RbTcN2 in Cmce, spin-orbit: if heavy / isotropic Eliashberg theory in r2SCAN / Tc from the isotropic Eliashberg equations using r2SCAN with any SOC correction applied 0.0 K